Computed values

r²SCAN predicts that NiGaCm3S7 [P63] has an electrons per atom (filled shells, Cm 5f) of 7.1, a band centre from the valence band top (filled shells, Cm 5f) of -2.55 eV, an electrons per atom (filled shells, S 3p) of 4.6 and a band centre from the valence band top (filled shells, S 3p) of -2.41 eV.
r²SCAN predicts that Cu<sub>5</sub>Pd<sub>6</sub>Ge [Immm, orthorhombic] has a permittivity at 633 nm (ε1) of -9.6 and a permittivity at 633 nm (ε2) of 17.
r2SCAN shifted to the HSE06 gap gives anti-K2NiF4-type Ca<sub>4</sub>As<sub>2</sub>O a refractive index at long wavelengths of 2.60, an electronic permittivity of 6.74, a refractive index at 589 nm of 2.97, a birefringence at long wavelengths of 0.082, a birefringence at 589 nm of 0.259 and an onset of direct absorption at 1 per μm of 2.21 eV.
HSE06 gives Cu<sub>2</sub>CaSr<sub>2</sub>O<sub>4</sub>Cl<sub>2</sub> [I4/mmm, tetragonal] a calculated band gap of 2.54 eV.
r²SCAN predicts that AuCu<sub>2</sub>Pd<sub>5</sub> [Immm, orthorhombic] has a permittivity at 633 nm (ε1) of -9.4 and a permittivity at 633 nm (ε2) of 21.
HSE06 gives Ca<sub>10</sub>P<sub>6</sub>O<sub>24</sub>Te [P-3, trigonal] a calculated least direct gap of 4.66 eV, a calculated band gap with spin-orbit coupling of 4.44 eV and a calculated least direct gap with spin-orbit coupling of 4.46 eV.
r2SCAN+rVV10 gives CS<sub>2</sub> [P4<sub>2</sub>/mnm, tetragonal] (+1.5% biaxial strain in the (001) plane) (remark: doubtful) a hole mass (harmonic mean over directions) of 1.308 m_e.
r²SCAN predicts that Zn<sub>2</sub>IrMg [Fm-3m, cubic] has a unscreened plasma energy of free electrons of 7.27 eV, a lowest plasmon of 12.83 eV, a plasmonic quality −ε1/ε2 at 633 nm of 0.54, a sunlight absorbed by an opaque piece of 31 %, a daylight through a 10 nm film of 33 % and a mean interband ε2 from 800 to 2500 nm of 20.
r²SCAN gives Bi<sub>2</sub>Rh<sub>2</sub>NbY [Pmn2<sub>1</sub>, orthorhombic] a field gradient Vzz (Y) of 1.64 ×10²¹ V/m², a field gradient's asymmetry (Y) of 0.97, a field gradient Vzz (Nb) of 0.93 ×10²¹ V/m², a field gradient's asymmetry (Nb) of 0.76, a quadrupole coupling size (Nb) of 7.22 MHz and a highest NQR line (Nb) of 1.15 MHz.
r²SCAN gives AlNi<sub>6</sub>Cr [P4/mmm, tetragonal] a field gradient Vzz (Cr) of 1.18 ×10²¹ V/m², a field gradient's asymmetry (Cr) of 0.00, a quadrupole coupling size (Cr) of 4.29 MHz, a highest NQR line (Cr) of 2.15 MHz, a field gradient Vzz (Al) of -0.05 ×10²¹ V/m² and a field gradient's asymmetry (Al) of 0.00.
r2SCAN+U shifted to the HSE06 gap predicts that URb<sub>2</sub>I<sub>5</sub>Cl [I4mm, tetragonal] has a calculated onset above band gap of 0.09 eV, an onset of direct absorption at 10 per μm of 4.35 eV, a direct absorption at 589 nm of 0.00 per μm and an efficiency of an ideal solar cell 0.5 μm thick by direct absorption of 6.8 %.
r²SCAN predicts that InGeTe [R-3m, rhombohedral] has an energy of formation of -0.28 eV per atom.
r²SCAN gives CrCa<sub>3</sub>N<sub>3</sub> [Cmcm, orthorhombic] (remark: without LO-TO splitting) a top optical phonon of 782 cm⁻¹.
r²SCAN predicts that Ir<sub>3</sub>RhSr<sub>2</sub>Ge<sub>4</sub> [P-4m2, tetragonal] has an elastic constant (C11) of 182 GPa, an elastic constant (C12) of 111 GPa, an elastic constant (C13) of 107 GPa, an elastic constant (C33) of 174 GPa, an elastic constant (C44) of 53.8 GPa and an elastic constant (C66) of 52.3 GPa.
HSE06 predicts that BeGeAsP [Cc] has a calculated band gap of 1.39 eV.
r²SCAN gives a (10-2)-oriented surface of AgNiS<sub>2</sub>O<sub>8</sub> [P-1, triclinic] (O termination above O) a moment within spheres of topmost atoms (Ni) of 1.63 μB and a moment within spheres of topmost atoms (Ag) of 0.31 μB.
r²SCAN gives ReMgSr<sub>2</sub>N<sub>4</sub> [P2<sub>1</sub>/m, monoclinic] a calculated band gap with spin-orbit coupling of 0.00 eV.
r2SCAN+rVV10 gives Bi<sub>4</sub>CuNi<sub>2</sub> [Cmcm, orthorhombic] a density of 10.6 g/cm³.
r²SCAN predicts that InNbHf<sub>2</sub> [P4/mmm, tetragonal] has a states at the Fermi level of 0.83 per eV per atom.
r²SCAN predicts that CrMnFe2 [P4mm] has an interband ε2 (0.5 eV) of 59, an interband ε2 (0.75 eV) of 49, an interband ε2 (1 eV) of 44, an interband ε2 (1.25 eV) of 38, an interband ε2 (1.5 eV) of 35 and an interband ε2 (2 eV) of 25.
r2SCAN+U gives spinel CoCr2O4 [Fd-3m] a density of 5.18 g/cm³ and an energy above competing phases of -81 meV/atom. When it is measured, the density is 5.26 g/cm³ (spinel, X-ray density).
PET-OMat-S (machine-learned potential) predicts that rutile HfO<sub>2</sub> (-2% biaxial strain in the (001) plane) has a mean lattice thermal conductivity at 300 K of 19.72 W/(m K), a lattice thermal conductivity across the c axis at 300 K of 17.52 W/(m K), a lattice thermal conductivity along the c axis at 300 K of 24.11 W/(m K) and a mean lattice thermal conductivity at 300 K with a single isotope of each element of 19.80 W/(m K). As measured, unstrained HfO2 (phase not stated) has a thermal conductivity of 1.14 W/(m K) (298 to 698 K) and a thermal conductivity of 1.7 W/(m K).
r²SCAN predicts that the (01-12) surface of CaNi3 [R-3m] has a surface energy of 1.51 J/m².
HISS gives a (001)-oriented surface of SnZr<sub>2</sub>La [Cmcm, orthorhombic] (4.4 Å film) (remark: doubtful: it includes the strain energy of another functional's geometry) a surface energy of 1.38 J/m².